Computed values

| compound | symmetry | theory | maximum local spin magnetic moment μ$_{spin}$ within a sphere [Bohr magnetons] |
|---|---|---|---|
| intermetallic Zr$_2$Co$_3$CuAl$_2$ | P3m1, No. 156 | DFT (r2SCAN) | 1.39 |